Calculated properties

- InAl₂GaAsP₃ [Pm]: PET-MAD-S 1.6 (machine-learned potential) unit cell volume 178.3 Å³, number of formula units Z 1